{"compound": "Nb4Mo2Ge3C3", "space_group": "C2/c", "method": "DFT (r2SCAN)", "energy above hull (E_hull) [meV/atom]": 45, "E_coh per atom [eV atom⁻¹]": 6.39, "N(EF) [per eV per atom]": 0.51, "bare Sommerfeld coefficient [mJ/(mol K²)]": 14.5, "mass density [g cm⁻³]": 8.11}
{"compound": "Y8Ge3AsTe3", "space_group": "R-3m", "method": "r2SCAN+rVV10", "energy above hull (E_hull) [meV/atom]": 80, "E_coh per atom [eV atom⁻¹]": 5.18, "N(EF) [per eV per atom]": 0.28, "bare Sommerfeld coefficient [mJ/(mol K²)]": 10.1, "mass density [g cm⁻³]": 5.42, "DFT+SOC formation energy [eV atom⁻¹]": -1.340}
{"compound": "Pr2Bi", "space_group": "I4/mmm", "method": "r2SCAN+rVV10", "energy above hull (E_hull) [meV/atom]": 0.0, "N(EF) [per eV per atom]": 0.80, "bare Sommerfeld coefficient [mJ/(mol K²)]": 5.64, "mass density [g cm⁻³]": 8.34, "total magnetic moment without the 4f contribution [μB per formula unit]": 0.79, "DFT+SOC formation energy [eV atom⁻¹]": -0.849}
{"compound": "RbAgSnTe3", "space_group": "P2_1/m", "method": "r2SCAN+rVV10", "energy above hull (E_hull) [meV/atom]": 48, "E_coh per atom [eV atom⁻¹]": 2.96, "N(EF) [per eV per atom]": 0.09, "bare Sommerfeld coefficient [mJ/(mol K²)]": 1.32, "mass density [g cm⁻³]": 5.67, "DFT+SOC formation energy [eV atom⁻¹]": -0.464}